Calculated properties

crystal & space group & method & result \\
\hline
monoclinic PbFeGe$_3$O$_7$(OH)$_2$·H$_2$O & P2$_1$/m & r²SCAN+U & molar heat capacity at constant volume at 50 K 51 J/(mol K); molar heat capacity at constant volume at 100 K 129 J/(mol K); molar heat capacity at constant volume at 200 K 239 J/(mol K); molar heat capacity at constant volume at 298 K 306 J/(mol K); molar heat capacity at constant volume at 600 K 391 J/(mol K); molar heat capacity at constant volume at 1000 K 426 J/(mol K) \\
Sn4Bi2Sb & R-3m & r²SCAN+rVV10 & E_above_hull 53 meV/atom; E$_{coh}$ per atom 3.06 eV atom⁻¹; N(E$_F$) 0.37 per eV per atom; bare linear specific-heat coefficient γ$_b$ 6.16 mJ/(mol K²); volumetric mass density 7.97 g cm⁻³; E$_{form}$ (SOC) 0.056 eV atom⁻¹ \\
monoclinic Ca$_2$LaNi$_2$ intermetallic & C2/c & r2SCAN & E_above_hull 88 meV/atom; E$_{coh}$ per atom 3.56 eV atom⁻¹; N(E$_F$) 0.70 per eV per atom; bare linear specific-heat coefficient γ$_b$ 8.30 mJ/(mol K²); volumetric mass density 4.33 g cm⁻³ \\
orthorhombic Ca$_3$Au$_2$In$_9$ intermetallic & Immm & r2SCAN & E_above_hull 58 meV/atom; E$_{coh}$ per atom 2.93 eV atom⁻¹; N(E$_F$) 0.28 per eV per atom; bare linear specific-heat coefficient γ$_b$ 9.1 mJ/(mol K²); volumetric mass density 7.40 g cm⁻³; E$_{form}$ (SOC) -0.457 eV atom⁻¹ \\
tetragonal ordered MgSn$_{0.5}$Si$_{0.5}$As$_2$ & I$\bar{4}$ & r²SCAN+rVV10 & molar heat capacity at constant volume at 50 K 26.8 J/(mol K); molar heat capacity at constant volume at 100 K 54.4 J/(mol K); molar heat capacity at constant volume at 200 K 81.6 J/(mol K); molar heat capacity at constant volume at 298 K 90.8 J/(mol K); molar heat capacity at constant volume at 600 K 97.2 J/(mol K); molar heat capacity at constant volume at 1000 K 98.8 J/(mol K) \\
tetragonal tantalum manganese iron carbide TaMn$_2$FeC & P4/mmm & r2SCAN & E_above_hull 287 meV/atom; E$_{coh}$ per atom 5.33 eV atom⁻¹; N(E$_F$) 0.33 per eV per atom; bare linear specific-heat coefficient γ$_b$ 3.95 mJ/(mol K²); volumetric mass density 10.63 g cm⁻³; E$_{form}$ (SOC) 0.010 eV atom⁻¹ \\
cubic silver bismuth telluride AgBi$_5$Te$_8$ & F$\bar{4}$3m & r²SCAN+rVV10 & molar heat capacity at constant volume at 50 K 227 J/(mol K); molar heat capacity at constant volume at 100 K 308 J/(mol K); molar heat capacity at constant volume at 200 K 337 J/(mol K); molar heat capacity at constant volume at 298 K 344 J/(mol K); molar heat capacity at constant volume at 600 K 349 J/(mol K); molar heat capacity at constant volume at 1000 K 349 J/(mol K) \\
monoclinic SnCuAg$_2$Se$_3$S & Cm & r²SCAN+rVV10 & E_above_hull 48 meV/atom; E$_{coh}$ per atom 3.39 eV atom⁻¹; N(E$_F$) 0.57 per eV per atom; bare linear specific-heat coefficient γ$_b$ 10.64 mJ/(mol K²); volumetric mass density 5.75 g cm⁻³; E$_{form}$ (SOC) -0.248 eV atom⁻¹ \\